Calculated properties

Task: estimate the r2SCAN meta-GGA result for Y$_3$Mg$_3$N [Fd-3m].
Answer: net moment m per formula unit 0.00 μB

Q: What does r2SCAN+U give for Cr$_2$GeO$_5$ [Cmcm]?
A: The magnetic moment is 0.00 μB/formula unit.

Q: What does r2SCAN meta-GGA give for perovskite LaErO$_3$ (remark: 4f moments left out)?
A: The net magnetic moment is 0.00 μB per formula unit.

Q: What does r2SCAN meta-GGA give for Tb$_2$PbTe [I4$_1$/amd] (remark: 4f moments left out)?
A: The net moment m per formula unit is 0.00 μB.

Task: estimate the r2SCAN meta-GGA result for BaPd$_2$Cd$_2$ [I4/mmm].
Answer: net magnetic moment 0.00 μB/formula unit

Task: estimate the DFT (PBEsol) result for TaMnIr$_2$ [P4/mmm] (remark: other calculations of this phase find no net moment).
Answer: magnetic moment 1.81 μB/formula unit

Q: What does r2SCAN meta-GGA give for YbMgSi [Pnma]?
A: The magnetic moment is 0.00 μB per formula unit.

Task: estimate the r2SCAN meta-GGA result for Sr2VInAl2S8 [P-42m] (remark: another spin order may be lower).
Answer: magnetic moment per formula unit 2.00 μB

Task: estimate the r2SCAN+rVV10 result for BeF$_2$ (beryllium fluoride) [Cm].
Answer: total magnetic moment 0.00 μB per formula unit

Task: estimate the DFT (PBE) result for elpasolite K2NaScF6 [Fm-3m].
Answer: magnetic moment 0.00 μB/formula unit

Task: estimate the DFT (PBEsol) result for U$_2$Cu$_2$In [P4/mbm] (remark: not the ground state).
Answer: total magnetic moment 5.57 μB per formula unit

Q: What does SCAN give for Bi2Rh2O7 [Fd-3m] (remark: the magnetic order is undecided)?
A: The net moment per formula unit is 0.42 μB.

Task: estimate the LAK result for Rb$_2$CrF$_6$ [Fm-3m].
Answer: total spin moment 2.00 μB/formula unit

Q: What does r2SCAN meta-GGA give for PbMgTeO6 [P312]?
A: The net magnetic moment is 0.00 μB per formula unit.

Task: estimate the r2SCAN meta-GGA result for Gd$_3$Ir$_2$In$_3$Bi [P-6].
Answer: net moment 21.73 μB/formula unit

Q: What does r2SCAN meta-GGA give for Tl$_2$TiF$_6$ [C2/m]?
A: The net moment m per formula unit is 0.00 μB.

Q: What does DFT (PBE) give for Re$_2$Si [I4/mmm]?
A: The total magnetic moment is 0.00 μB/formula unit.

Task: estimate the r2SCAN meta-GGA result for Co$_2$B (dicobalt boride) [I4/mcm].
Answer: total magnetic moment 2.7 μB per formula unit

Task: estimate the r2SCAN meta-GGA result for Ba2SrNiNb2O9 [P-3m1].
Answer: total magnetic moment per formula unit 0.00 μB

Q: What does r2SCAN meta-GGA give for Cr7Ge [P4/nmm]?
A: The magnetic moment is 2.03 μB/formula unit.

Q: What does r2SCAN+rVV10 give for ZrIn$_2$ [I4$_1$/amd]?
A: The total spin moment is 0.00 μB per formula unit.

Q: What does PBE0 give for RbLiBeF4 [Pna21]?
A: The net magnetic moment is 0.00 μB/formula unit.

Task: estimate the PBE+U result for NiMn$_2$SbO$_6$ [P1].
Answer: magnetic moment 0.00 μB/formula unit

Q: What does r2SCAN0 give for K$_8$Na$_7$RuC$_{16}$ [Pm]?
A: The total spin moment is 0.00 μB per formula unit.

Task: estimate the r2SCAN meta-GGA result for Pd$_3$Al$_4$ [Cmmm].
Answer: total spin moment per formula unit 0.00 μB

Q: What does r2SCAN+rVV10 give for La$_4$Pt$_3$Te [P6$_3$/mmc]?
A: The total magnetic moment is 0.00 μB per formula unit.

Task: estimate the DFT (PBE) result for Tl$_4$SiS$_4$ [F-43m].
Answer: total magnetic moment 0.00 μB per formula unit

Q: What does r2SCAN meta-GGA give for L21 Pd$_2$TiIn?
A: The total magnetic moment per formula unit is 0.00 μB.

Q: What does r2SCAN+rVV10 give for KICl$_2$ (potassium dichloroiodate(I)) [Pbca]?
A: The magnetic moment is 0.00 μB per formula unit.

Q: What does DFT (PBE) give for CrAs (chromium arsenide) [Pnma] (remark: other calculations of this phase find no net moment)?
A: The net moment is 2.44 μB/formula unit.

Q: What does TM give for FeSb2O6 [P42/mnm]?
A: The total magnetic moment is 4.12 μB per formula unit.

Task: estimate the r2SCAN meta-GGA result for MgAgGa [Immm].
Answer: total spin moment per formula unit 0.00 μB